Computed values

Compound; Space group; Theory; Result
Hg2ZnSe3; Cc; HSE06+SOC; "intrinsic conductivity per unit relaxation time (σ/τ) along the best-conducting principal axis at T = 300 K 0.00012 ×10¹⁸ per Ω m s; intrinsic conductivity per unit relaxation time (σ/τ) along the best-conducting principal axis at T = 600 K 0.035 ×10¹⁸ per Ω m s; intrinsic conductivity per unit relaxation time (σ/τ) along the best-conducting principal axis at T = 900 K 0.28 ×10¹⁸ per Ω m s; intrinsic conductivity per relaxation time σ/τ at 300 K along the second most conductive axis 0.00012 ×10¹⁸ per Ω m s; intrinsic conductivity per relaxation time σ/τ at 600 K along the second most conductive axis 0.033 ×10¹⁸ per Ω m s; intrinsic conductivity per relaxation time σ/τ at 900 K along the second most conductive axis 0.27 ×10¹⁸ per Ω m s"
SrCuAs; P63/mmc, #194; HSE06+SOC; "σa/τ (undoped, 300 K) 0.00034 ×10¹⁸ per Ω m s; σa/τ (undoped, 600 K) 0.095 ×10¹⁸ per Ω m s; σa/τ (undoped, 900 K) 0.82 ×10¹⁸ per Ω m s; relaxation-time-normalized electrical conductivity of the undoped crystal parallel to the c axis at 300 K 6e-05 ×10¹⁸ per Ω m s; relaxation-time-normalized electrical conductivity of the undoped crystal parallel to the c axis at 600 K 0.021 ×10¹⁸ per Ω m s; relaxation-time-normalized electrical conductivity of the undoped crystal parallel to the c axis at 900 K 0.19 ×10¹⁸ per Ω m s"